ErNiGeH (space group P-3m1) / r²SCAN (remark: 4f moments left out) / magnetic moment per formula unit 0.00 μB
MgV4O10 (space group P-1) / HSE06 (remark: the magnetic order is undecided) / net moment m per formula unit 2.00 Bohr magnetons